Calculated properties

With DFT-r2SCAN, we obtain for LaCuO2 (P63/mmc) (at T = 600 K) a frequency below which heat is carried in 100 nm grains (50%) of 58 cm-1 and a frequency below which heat is carried in 100 nm grains (90%) of 145 cm-1.